Computed values

film of cubic VN(100) on tetragonal Pb2ZrTiO6(110) [perovskite (100)]; r2SCAN+rVV10 (remark: this method failed a lab check: work of separation); work of separation per unit area 2.42 J m-2
rock-salt LuTe (Fm-3m); r2SCAN+rVV10; R at λ = 450 nm 11 %; R at λ = 550 nm 40 %; R at λ = 633 nm 52 %; R at λ = 650 nm 54 %
ordered PtCd0.5Zn0.5 (P4/mmm); r²SCAN; nearest-neighbour Pt–Zn distance 2.63 Å; nearest-neighbour Pt–Cd distance 2.88 Å
Rb2Te2 (P-62m); r2SCAN+rVV10; average on-site force constant of Rb 27 N/m; average on-site force constant of Te 60 N/m
PtFe2Cr (I4/mmm); r²SCAN; resistivity × MFP, worst axis 10.8 ×10⁻¹⁶ Ω m²; current spin polarisation P -3 %
Cs6OTe2 (P-3m1), at a pressure of 0.5 GPa; GGA-PBEsol; V/N 39.6 Å³ per atom
KRbGeSe3 (P-1); r2SCAN+rVV10; abs(CQ) for K 1.22 MHz; position of the highest-frequency peak in the potassium NQR spectrum 0.638 MHz; Vzz(Ge) -7.76 ×10²¹ V/m²; EFG asymmetry parameter η at the Ge site 0.86; abs(CQ) for Ge 36.8 MHz; position of the highest-frequency peak in the germanium NQR spectrum 5.74 MHz
PtZrS3Se (Pm); evGW0@r2SCAN; strong optical absorption onset E_onset at 10 μm⁻¹ 2.228 eV; reflectance (589 nm) 35.35 %; refractive index at 589 nm 3.905; k (589 nm) 0.319; refractive index at 193 nm 2.364; k (193 nm) 2.030
NiIr8 (I4/mmm); r²SCAN (remark: metallic, and in good metals electrons carry most of the heat); electronic heat conductivity λe at room temperature by the Wiedemann–Franz–Lorenz law 49 W/m·K; bulk-to-shear modulus ratio 1.75; vl 5.45 km/s; transverse sound velocity 3.10 km/s; mean sound velocity vm 3.45 km/s; Debye characteristic temperature 427 K; minimal lattice thermal conductivity (k_min) 1.1 W/m·K
La2InGa2 (Cmmm); r²SCAN; elastic stiffness C44 42.7 GPa; elastic stiffness C55 55.9 GPa; elastic stiffness C66 41.4 GPa
PrCd3P3 (P63/mmc), at 300 K; r²SCAN; wavenumber below which modes carry 50% of the heat in a polycrystal with 100 nm grains 51 cm⁻¹; wavenumber below which modes carry 90% of the heat in a polycrystal with 100 nm grains 124 cm⁻¹
C16H11Cl2CuN3O2 (P-1); r2SCAN+rVV10 shifted to the HSE06 gap; photon energy at which the direct absorption coefficient reaches 1 μm⁻¹ 3.30 eV; theoretical energy difference ΔE (absorption onset minus band gap) 0.01 eV; photon energy at which the direct absorption coefficient reaches 10 μm⁻¹ 4.69 eV; direct-transition absorption coefficient α(589 nm) 0.00 per μm; photovoltaic efficiency limit of a 0.5 μm film from direct optical transitions 1.6 %
TeSe2 (R-3m), uniaxial strain ε = +0.5% along [1-100]; rev-vdW-DF2; softest optical mode frequency at q = 0 (negative if unstable) 88.86 cm⁻¹
monazite-type strontium selenate (011); r2SCAN+rVV10; E_surf 0.50 J m-2
ZnNa2Br2I2 (P1); GGA-PBEsol; Voigt–Reuss–Hill shear modulus 1.99 GPa; Hill-averaged Young's modulus 5.45 GPa; Poisson's ratio νH in the Hill approximation 0.368; longitudinal wave velocity of the polycrystalline aggregate 1.664 km/s; speed of sound (shear waves, polycrystal) 0.761 km/s
Ni3Y2Si (P6_3/mmc); r²SCAN; Vzz(Y) 1.42 ×10²¹ V/m²; EFG asymmetry parameter η at the Y site 0.00; Vzz(Ni) 1.42 ×10²¹ V/m²; EFG asymmetry parameter η at the Ni site 0.01; abs(CQ) for Ni 5.55 MHz; position of the highest-frequency peak in the nickel NQR spectrum 2.78 MHz
InCu4Sr (F-43m), constrained to the CaCu4In lattice; GGA-PBEsol; ρ(300 K) 14.7 micro-ohm cm
ZrMgSb2O8 (Immm); DD-r2SCANH with spin-orbit coupling; energy by which the lowest direct gap exceeds the band gap with the DD-r2SCANH functional 0.00 eV
chalcopyrite CdSiSb2, Al_{Si} defect, growth conditions giving the lowest defect formation energy; r2SCAN+rVV10 with HSE06 band edges; formation energy E_f of the defect with charge 0 for a Fermi level at the top of the valence band 0.19 eV; formation energy E_f of the defect with charge -1 for a Fermi level at the top of the valence band 0.21 eV
amorphous Ge68Ti32 oxide; r2SCAN+rVV10 (remark: a learned potential made the glass; this method failed its lab check; its conductivities tend to be low); harmonic (Allen-Feldman) thermal conductivity at 600 K 0.834 W/m·K
Ba7Sr8PbO32 (P1); r²SCAN; shear modulus G 31 GPa; Young's modulus E 82 GPa
AgCu2SnSe4 (I-42m), neutral Se vacancy, 32-atom cell; GGA-PBEsol; average DOS within approximately ±0.4 eV of the Fermi level 0.486 states/eV per atom
GeO2 (germanium(IV) oxide) (Pna2_1), 600 K; r²SCAN; a-axis lattice thermal conductivity of a single 100 nm grain 2.1 W/m·K; intragrain lattice thermal conductivity along b for a grain size of 100 nm 2.7 W/m·K; single-grain lattice thermal conductivity κl (c axis, 100 nm grain) 2.3 W/m·K
Sn3Pd5Ba2 (Ibam); r²SCAN; resistivity × MFP, worst axis 30.7 ×10⁻¹⁶ Ω m²
V3O5 (C2/c); r2SCAN+U; theoretical E_gap 0.23 eV [experimental value: V3O5 (monoclinic, low-temperature, P2/c): optical gap 0.62 eV (below the 430 K transition, optical data)]
Au12Cu6Ge (R-3); r²SCAN; V/N 15.8 Å³ per atom
UPb2Rb3Se6 (C2/m); r2SCAN+rVV10; highest spin moment in any atom-centred sphere 1.36 Bohr magnetons
CuLaSi (P6_3/mmc); r²SCAN; B0 87 GPa
VLiF6 (C2/m), uniaxial strain ε = -1.2% along [001]; r²SCAN; cell parameter a 8.917 Å; lattice parameter b 5.368 Å; length of lattice vector c 5.098 Å; calculated density 2.849 g/cc; avg. NN distance rNN 1.806 Å; shortest V nearest-neighbour distance 1.779 Å
ordered YTe0.25Se0.25S0.5 (P2/m); r²SCAN; ε1 at 633 nm -4.1; imaginary dielectric function ε2(633 nm) 11
Pd5Sc4La (P4/mmm); r²SCAN (remark: metallic, and in good metals electrons carry most of the heat); electronic heat conductivity λe at room temperature by the Wiedemann–Franz–Lorenz law 41 W/m·K; bulk-to-shear modulus ratio 2.98; vl 4.62 km/s; transverse sound velocity 2.22 km/s; mean sound velocity vm 2.50 km/s; Debye characteristic temperature 279 K; minimal lattice thermal conductivity (k_min) 0.71 W/m·K
AlZr4PN2 (P-6m2); r²SCAN; g(EF) 0.28 per eV per atom